First-principles data

ScHfTi2Sb2 [I4mm]
functional: HSE
unit cell volume: 243.5 Å³
number of formula units Z: 2

TiNiGa [P-62m]
functional: r²SCAN
unit cell volume (Z = 3): 122.4 Å³

VPd2Ag [Cmmm]
functional: PET-MAD-S 1.6 (machine-learned potential)
unit cell volume: 120.5 Å³
number of formula units Z: 2

ZnInAsSe [P-4m2]
functional: r2SCAN+rVV10
unit cell volume: 203.8 Å³
number of atoms in the cell: 8
volume per atom: 25.47 Å³

Hg2ZnS2Se [I4mm]
functional: DFT-LDA
unit cell volume: 233.0 Å³
number of atoms in the cell: 12

Ge5SnN8 [Pm]
functional: vdW-DF-C09
unit cell volume: 183.9 Å³
number of formula units Z: 1

Ba3PO2N2H [Pnma]
functional: r²SCAN
unit cell volume: 617.4 Å³
number of atoms in the cell: 36

Tl2PtSe2 [Pbam]
functional: r²SCAN
unit cell volume (Z = 2): 265.2 Å³

BiGe24Si11O71F [P1]
functional: r²SCAN
unit cell volume (108 atoms): 1634 Å³

NaLaVO4 [P4/nmm]
functional: GGA-PBEsol
remark: not the ground state
unit cell volume: 176.1 Å³
number of atoms in the cell: 14

tetragonal rutile tin(IV) oxide
functional: PET-OMAD-S+D3(BJ) (machine-learned potential)
unit cell volume: 72.08 Å³
number of atoms in the cell: 6
volume per atom: 12.01 Å³

Cr2Zn2Al7 [C2/m]
functional: r²SCAN
unit cell volume: 329.8 Å³
number of atoms in the cell: 22
volume per atom: 14.99 Å³

ordered GaAs0.875Sb0.125 [P-4m2]
functional: GFN1-xTB (tight binding)
unit cell volume (16 atoms): 395.5 Å³

MgScPt [P21/m]
functional: vdW-DF3-opt2
unit cell volume (6 atoms): 110.6 Å³

NaTaF6 (sodium hexafluorotantalate) [R-3]
functional: r²SCAN
unit cell volume (hexagonal axes): 392.2 Å³
number of atoms in the cell: 24

Mo3Ge2 [C2/m]
functional: r²SCAN
unit cell volume: 2419 Å³
number of atoms in the cell: 160

NbV3O8 [C2/m]
functional: MACE-MPA-0 (machine-learned potential)
unit cell volume (Z = 2): 264.5 Å³

CsBaTaO4 [Pnma]
functional: HSEsol
unit cell volume (28 atoms): 467.0 Å³

SnSi2C3 [I-4m2]
functional: SCAN
unit cell volume: 144.6 Å³
number of formula units Z: 2

BaAgAs [P63/mmc]
functional: r²SCAN
unit cell volume: 167.0 Å³
number of formula units Z: 2

Cu3Au-type PdCu3
functional: GGA-PBEsol
unit cell volume: 48.87 Å³
number of atoms in the cell: 4

Sc3GaO [Cmcm]
functional: r²SCAN
unit cell volume: 333.0 Å³
number of atoms in the cell: 20

Ti2Fe4SnC [R-3m]
functional: GGA-PBEsol
unit cell volume (hexagonal axes, Z = 3): 276.5 Å³

CdF2 (cadmium difluoride) [P42/mnm]
functional: PET-OMat-S (machine-learned potential)
unit cell volume (6 atoms): 96.90 Å³

NaNbO3 [Pmc21]
functional: GGA-PBE
unit cell volume (20 atoms): 246.6 Å³

Ba4Hf3O10 [I4/mmm]
functional: r²SCAN
unit cell volume (Z = 2): 521.3 Å³

cubic BaSnO3 [Pm-3m]
functional: MACE-MPA-0 (machine-learned potential)
unit cell volume: 73.25 Å³
number of formula units Z: 1

PbLuCuS3 [P21/m]
functional: r2SCAN+rVV10
unit cell volume (Z = 2): 258.1 Å³

BaSrMg3O5 [Imm2]
functional: GGA-PBEsol
unit cell volume (Z = 2): 269.7 Å³

CrTaO4 (chromium(III) tantalate) [I41md]
functional: r²SCAN
unit cell volume (24 atoms): 260.8 Å³
volume per atom: 10.86 Å³

Hf3TiP4 [P3m1]
functional: BEEF-vdW
unit cell volume: 139.3 Å³
number of formula units Z: 1

hexagonal Ni2In [P63/mmc]
functional: GGA-PBE
unit cell volume: 84.44 Å³
number of atoms in the cell: 6
volume per atom: 14.07 Å³